First-principles data

At the PBEsol with spin–orbit coupling level, AuBa (space group Pnma) shows a resistivity at 300 K of 59.0 μΩ cm.